hybrid DFT (HSE06) predicts that Ti_Mg in a-Ca10Mg10Si20O60 (site-averaged) (remark: this method missed its lab check; a learned potential made the glass; HSE06 spreads holes too much in silica; only 3 of 6 sites gave a value) has a vertical charge transition level above the VBM, charge +1 to 0 of 5.68 eV and an Ec − E_vert(+1→0) of 0.13 eV.
hybrid DFT (HSE06) predicts that Co_i in a-Si33.33O66.67 (site-averaged) (remark: this method missed its lab check; a learned potential made the glass; HSE06 spreads holes too much in silica) has a vertical charge transition level above the VBM, charge +2 to +1 of 3.46 eV, an Ec − E_vert(+2→+1) of 4.03 eV, a vertical charge transition level above the VBM, charge +1 to +2 of 1.33 eV, an Ec − E_vert(+1→+2) of 6.16 eV, a vertical charge transition level above the VBM, charge +1 to 0 of 7.12 eV and an Ec − E_vert(+1→0) of 0.37 eV.